r²SCAN predicts that SrAl₂GeO₆ (C2/c, monoclinic) (at 600 K) has a lattice thermal conductivity of 1.8 W/(m K), an isotopically pure lattice thermal conductivity of 1.8 W/(m K), a lattice thermal conductivity in 100 nm grains of 1.7 W/(m K), a lattice thermal diffusivity of 0.68 mm²/s, an isochoric heat capacity of 2.67 MJ/(m³ K) and a heat capacity weighted anharmonic linewidth percent of frequency of 6.1.

r2SCAN+rVV10 predicts that potassium strontium cerium selenide (K₂SrCeSe₄) (P2/m, monoclinic) (at 300 K) has a lattice thermal conductivity (a) of 3.4 W/(m K), a lattice thermal conductivity (b) of 4.4 W/(m K) and a lattice thermal conductivity (c) of 2.0 W/(m K).

r²SCAN predicts that strontium scandium aluminum oxide (Sr₂ScAlO₅) (Cmc2₁, orthorhombic) (at 300 K) has a lattice thermal conductivity (a) of 8.7 W/(m K), a lattice thermal conductivity (b) of 3.0 W/(m K) and a lattice thermal conductivity (c) of 3.1 W/(m K).

r2SCAN+rVV10 gives barium scandium gallium selenide (Ba₂ScGaSe₅) (Cmc2₁, orthorhombic) (at 300 K) a lattice thermal conductivity of 1.9 W/(m K), an isotopically pure lattice thermal conductivity of 2.0 W/(m K), a lattice thermal conductivity in 100 nm grains of 1.4 W/(m K), a lattice thermal diffusivity of 1.4 mm²/s, an isochoric heat capacity of 1.42 MJ/(m³ K) and a heat capacity weighted anharmonic linewidth percent of frequency of 1.6.

r²SCAN predicts that scandium iridium oxide (Sc₂IrO₆) (P4₂/mnm, tetragonal) (at 600 K) has a lattice thermal conductivity of 6.2 W/(m K), an isotopically pure lattice thermal conductivity of 6.2 W/(m K), a lattice thermal conductivity in 100 nm grains of 4.5 W/(m K), a lattice thermal diffusivity of 1.9 mm²/s, an isochoric heat capacity of 3.28 MJ/(m³ K) and a heat capacity weighted anharmonic linewidth percent of frequency of 3.8.

r2SCAN+U gives double perovskite Mn₂FeSbO₆ (at 600 K) a lattice thermal conductivity of 2.0 W/(m K), an isotopically pure lattice thermal conductivity of 2.0 W/(m K), a lattice thermal conductivity in 100 nm grains of 1.8 W/(m K), a lattice thermal diffusivity of 0.56 mm²/s, an isochoric heat capacity of 3.57 MJ/(m³ K) and a heat capacity weighted anharmonic linewidth percent of frequency of 7.7.

r²SCAN gives barium platinum hydride (BaPtH₄) (Immm, orthorhombic) (at 300 K) a lattice thermal conductivity (a) of 4.1 W/(m K), a lattice thermal conductivity (b) of 5.4 W/(m K) and a lattice thermal conductivity (c) of 5.1 W/(m K).

r2SCAN+U gives CoSO4 (Cmcm) (at 600 K) a lattice thermal conductivity of 3.3 W/(m K), an isotopically pure lattice thermal conductivity of 3.3 W/(m K), a lattice thermal conductivity in 100 nm grains of 2.8 W/(m K), a lattice thermal diffusivity of 1.0 mm²/s, an isochoric heat capacity of 3.18 MJ/(m³ K) and a heat capacity weighted anharmonic linewidth percent of frequency of 4.1.

r²SCAN gives fergusonite HoNbO₄ (at 300 K) a lattice thermal conductivity (a) of 5.5 W/(m K), a lattice thermal conductivity (b) of 4.2 W/(m K) and a lattice thermal conductivity (c) of 5.5 W/(m K).

r²SCAN gives sodium silver fluoride (NaAgF₄) (I4/mcm, tetragonal) (at 300 K) a lattice thermal conductivity of 1.7 W/(m K), an isotopically pure lattice thermal conductivity of 1.7 W/(m K), a lattice thermal conductivity in 100 nm grains of 1.5 W/(m K), a lattice thermal diffusivity of 0.64 mm²/s, an isochoric heat capacity of 2.70 MJ/(m³ K) and a heat capacity weighted anharmonic linewidth percent of frequency of 5.0.

r²SCAN predicts that monoclinic wolframite-type CuWO₄ (P2/c, monoclinic) (at 300 K) has a lattice thermal conductivity of 7.2 W/(m K), an isotopically pure lattice thermal conductivity of 7.3 W/(m K), a lattice thermal conductivity in 100 nm grains of 4.9 W/(m K), a lattice thermal diffusivity of 2.5 mm²/s, an isochoric heat capacity of 2.84 MJ/(m³ K) and a heat capacity weighted anharmonic linewidth percent of frequency of 1.8.

r²SCAN predicts that PdSiF₆ (R3̄, rhombohedral) (at 300 K) has a lattice thermal conductivity of 8.2 W/(m K), an isotopically pure lattice thermal conductivity of 8.2 W/(m K), a lattice thermal conductivity in 100 nm grains of 4.8 W/(m K), a lattice thermal diffusivity of 3.0 mm²/s, an isochoric heat capacity of 2.70 MJ/(m³ K) and a heat capacity weighted anharmonic linewidth percent of frequency of 2.2.

r²SCAN predicts that gallium rhodium sulfide (GaRhS₃) (Pnma, orthorhombic) (at 600 K) has a lattice thermal conductivity of 9.8 W/(m K), an isotopically pure lattice thermal conductivity of 9.9 W/(m K), a lattice thermal conductivity in 100 nm grains of 6.1 W/(m K), a lattice thermal diffusivity of 5.1 mm²/s, an isochoric heat capacity of 1.92 MJ/(m³ K) and a heat capacity weighted anharmonic linewidth percent of frequency of 1.3.

r²SCAN gives BaGeN₂ (Cmce, orthorhombic) (at 300 K) a lattice thermal conductivity (a) of 4.1 W/(m K), a lattice thermal conductivity (b) of 1.9 W/(m K) and a lattice thermal conductivity (c) of 4.2 W/(m K).

r2SCAN+rVV10 predicts that InSiS3 (C2/m) (at 600 K) has a lattice thermal conductivity of 1.4 W/(m K), an isotopically pure lattice thermal conductivity of 1.4 W/(m K), a lattice thermal conductivity in 100 nm grains of 1.2 W/(m K), a lattice thermal diffusivity of 0.76 mm²/s, an isochoric heat capacity of 1.82 MJ/(m³ K) and a heat capacity weighted anharmonic linewidth percent of frequency of 5.8.

r²SCAN gives Cu₃Mg₂SbO₆ (R3̄c, rhombohedral) (at 300 K) a lattice thermal conductivity of 15 W/(m K), an isotopically pure lattice thermal conductivity of 15 W/(m K), a lattice thermal conductivity in 100 nm grains of 8.2 W/(m K), a lattice thermal diffusivity of 5.7 mm²/s, an isochoric heat capacity of 2.66 MJ/(m³ K) and a heat capacity weighted anharmonic linewidth percent of frequency of 1.1.

r²SCAN gives strontium platinum ruthenium oxide (Sr₂PtRuO₆) (C2/m, monoclinic) (at 300 K) a lattice thermal conductivity of 5.6 W/(m K), an isotopically pure lattice thermal conductivity of 5.7 W/(m K), a lattice thermal conductivity in 100 nm grains of 3.7 W/(m K), a lattice thermal diffusivity of 2.3 mm²/s, an isochoric heat capacity of 2.46 MJ/(m³ K) and a heat capacity weighted anharmonic linewidth percent of frequency of 2.2.

r²SCAN predicts that magnesium cadmium zinc sulfide (Mg₂CdZn₂S₅) (I4̄m2, tetragonal) (at 600 K) has a lattice thermal conductivity of 4.2 W/(m K), an isotopically pure lattice thermal conductivity of 4.2 W/(m K), a lattice thermal conductivity in 100 nm grains of 2.7 W/(m K), a lattice thermal diffusivity of 2.3 mm²/s, an isochoric heat capacity of 1.84 MJ/(m³ K) and a heat capacity weighted anharmonic linewidth percent of frequency of 3.3.

r²SCAN predicts that Gd2O3 (R-3c) (at 600 K) has a lattice thermal conductivity (a) of 5.0 W/(m K), a lattice thermal conductivity (b) of 5.0 W/(m K) and a lattice thermal conductivity (c) of 4.2 W/(m K).

r2SCAN+rVV10 predicts that ordered CdSe₀.₅S₀.₅ (I4̄2d, tetragonal) (at 300 K) has a lattice thermal conductivity of 6.1 W/(m K), an isotopically pure lattice thermal conductivity of 6.2 W/(m K), a lattice thermal conductivity in 100 nm grains of 2.7 W/(m K), a lattice thermal diffusivity of 4.2 mm²/s, an isochoric heat capacity of 1.47 MJ/(m³ K) and a heat capacity weighted anharmonic linewidth percent of frequency of 2.0.

r²SCAN predicts that calcium magnesium boride (CaMgB₁₄) (Imma, orthorhombic) (at 600 K) has a lattice thermal conductivity of 12 W/(m K), an isotopically pure lattice thermal conductivity of 13 W/(m K), a lattice thermal conductivity in 100 nm grains of 8.5 W/(m K), a lattice thermal diffusivity of 2.9 mm²/s, an isochoric heat capacity of 4.14 MJ/(m³ K) and a heat capacity weighted anharmonic linewidth percent of frequency of 0.77.

r²SCAN predicts that CaGeS₂ (Pmc2₁, orthorhombic) (at 300 K) has a lattice thermal conductivity of 2.5 W/(m K), an isotopically pure lattice thermal conductivity of 2.5 W/(m K), a lattice thermal conductivity in 100 nm grains of 2.1 W/(m K), a lattice thermal diffusivity of 1.4 mm²/s, an isochoric heat capacity of 1.82 MJ/(m³ K) and a heat capacity weighted anharmonic linewidth percent of frequency of 3.0.

r²SCAN predicts that Na₅Ho₄Si₄O₁₆F (I4̄, tetragonal) (at 300 K) has a lattice thermal conductivity of 1.8 W/(m K), an isotopically pure lattice thermal conductivity of 1.8 W/(m K), a lattice thermal conductivity in 100 nm grains of 1.6 W/(m K), a lattice thermal diffusivity of 0.71 mm²/s and an isochoric heat capacity of 2.59 MJ/(m³ K).

r²SCAN predicts that strontium lanthanum oxide (SrLa₂O₄) (Fd3̄m, cubic) (at 600 K) has a lattice thermal conductivity of 3.9 W/(m K), an isotopically pure lattice thermal conductivity of 3.9 W/(m K), a lattice thermal conductivity in 100 nm grains of 2.5 W/(m K), a lattice thermal diffusivity of 1.9 mm²/s, an isochoric heat capacity of 2.04 MJ/(m³ K) and a heat capacity weighted anharmonic linewidth percent of frequency of 5.9.